DFT results

Q: What does OFR2 give for FeSi2 (iron disilicide) (I4/mcm) (remark: not the ground state)?
A: The unit-cell volume is 145.3 Å³, the number of formula units Z is 4 and the volume per atom is 12.11 Å³.

Q: What does DFT-r2SCAN give for Cs2PaF7 (C2/c)?
A: The unit-cell volume is 738.4 Å³ and the number of atoms in the cell is 40.

Q: What does SevenNet-l3i5 (machine-learned potential) give for Co4Rh (I4/m)?
A: The unit-cell volume (10 atoms) is 114.6 Å³ and the volume per atom is 11.46 Å³.

Task: estimate the DFT-r2SCAN result for Pd5YSi2 (Immm).
Answer: unit-cell volume 261.1 Å³ and number of formula units Z 2

Q: What does DFT-r2SCAN give for kagome iron germanide?
A: The unit-cell volume (6 atoms) is 88.02 Å³.

Task: estimate the DFT-PBE result for tetragonal tin monophosphide.
Answer: unit-cell volume 91.17 Å³ and number of atoms in the cell 4

Q: What does DFT-r2SCAN give for Ga3Y2La3O12 (Ia-3d)?
A: The unit-cell volume is 2261 Å³ and the number of formula units Z is 8.

Q: What does optB86b-vdW give for UPdSn (P63/mmc)?
A: The unit-cell volume (6 atoms) is 121.6 Å³.